We ran r²SCAN on Ga₂O₉Tb₄ in P2₁/c and found that its enthalpy of formation is -3.29 eV atom⁻¹.
We ran PBEsol on AsTe₂Y₃ in P3̄m1 (ε_biax = +1.5% in the (0001) plane) and found that its softest optical mode frequency at q = 0 (negative if unstable) is 84.83 1/cm.
When La2RhIn in Pnma is calculated with r²SCAN, the enthalpy of formation is -0.74 eV atom⁻¹.
When a dilute Cu impurity in B₂C₂W₃ in P6₃/mmc is calculated with r²SCAN, the solution enthalpy ΔH_sol of copper is 3.30 eV, the Cu solution enthalpy at saturation is 3.30 eV, the ΔV per Cu atom is -1.0 Å3 and the ΔH_sol(saturation) − ΔH_sol(elemental reference) is 0.00 eV.